Computed values

At the PBE level, Al2 Bi1 O6 Sc1 (R3) shows a cell volume V (hexagonal axes, 30 atoms) of 321.9 Å³ and a volume per atom of 10.73 Å³.
At the MACE-MPA-0 (machine-learned potential) level, Zr4AgSnC2 (P-6m2) shows a cell volume V (Z = 1) of 141.9 Å³.
At the r²SCAN+rVV10 level, As1 Au1 Se4 (P$\bar{1}$) shows a cell volume V of 348.8 Å³, a number of atoms in the cell of 12 and a volume per atom of 29.07 Å³.
According to LDA, MgGa2GeN4 (I-42m) has a cell volume V (16 atoms) of 181.2 Å³ and a volume per atom of 11.33 Å³.
At the HSE06+D3 level, Ag2 Se1 Si1 Te2 (Cmc2$_1$) shows a cell volume V of 646.3 Å³, a number of formula units Z of 4 and a volume per atom of 26.93 Å³.
At the SevenNet-0+D3(BJ) (machine-learned potential) level, cubic HgTe (F$\bar{4}$3m) shows a cell volume V of 282.1 Å³, a number of formula units Z of 4 and a volume per atom of 35.27 Å³.
According to r2SCAN, Mg4 Mn1 Pd5 (P4/mmm) (remark: not the ground state) has a cell volume V of 155.5 Å³ and a number of formula units Z of 1.
At the PBEsol level, BaSrMgMoO6 (F-43m) shows a cell volume V (40 atoms) of 505.3 Å³.
According to r2SCAN, In3 Rh2 (P$\bar{3}$m1) has a cell volume V (Z = 1) of 95.83 Å³.
At the rev-vdW-DF2 level, Cu1 Ge1 O3 (Cc) shows a cell volume V (20 atoms) of 223.6 Å³ and a volume per atom of 11.18 Å³.
According to r²SCAN+rVV10, Bi2 O5 Sn2 (P2$_1$) has a cell volume V of 1231 Å³ and a number of atoms in the cell of 72.
According to PET-MAD-S 1.6 (machine-learned potential), F8 Ge1 Pb2 (C2/m) has a cell volume V of 344.2 Å³ and a number of atoms in the cell of 22.
According to PBEsol, Sc2Sb2SeTe5 (Cm) has a cell volume V of 592.3 Å³ and a number of formula units Z of 2.
According to r2SCAN, Sc3AlN4 (I4/mmm) has a cell volume V of 171.3 Å³, a number of formula units Z of 2 and a volume per atom of 10.70 Å³.
According to r2SCAN, Sc3MgFe8 (R3m) has a cell volume V (hexagonal axes, Z = 3) of 526.0 Å³.
According to SevenNet-l3i5 (machine-learned potential), In2 Mg1 O6 Zn2 (R3m) has a cell volume V (hexagonal axes) of 437.6 Å³ and a number of formula units Z of 3.
According to r2SCAN, ordered In$_{0.4}$Al$_{0.6}$P$_{0.4}$Sb$_{0.6}$ (R3m) has a cell volume V (hexagonal axes, 30 atoms) of 835.9 Å³.
According to r2SCAN, Ag4 Pd7 Pt1 (P$\bar{1}$) has a cell volume V of 188.0 Å³ and a number of atoms in the cell of 12.
According to r2SCAN, Ga1 Ir2 W1 (P4/mmm) has a cell volume V (4 atoms) of 57.34 Å³.
According to r²SCAN+rVV10, Br6 Mg1 Tc1 (P$\bar{3}$1m) has a cell volume V (8 atoms) of 234.7 Å³ and a volume per atom of 29.34 Å³.
According to MACE-MPA-0 (machine-learned potential), Cu2 Fe2 Ni2 Pd1 (P$\bar{1}$) has a cell volume V (Z = 1) of 86.24 Å³.
According to r2SCAN, Sr3Zn2Ga9 (Immm) has a cell volume V (28 atoms) of 579.0 Å³ and a volume per atom of 20.68 Å³.
At the r²SCAN+rVV10 level, Mo1 Nb1 Ni2 Ti4 (P4/mmm) shows a cell volume V (8 atoms) of 118.2 Å³ and a volume per atom of 14.78 Å³.
According to MACE-MPA-0 (machine-learned potential), B-Ta2O5 (C2/c) has a cell volume V (28 atoms) of 346.3 Å³.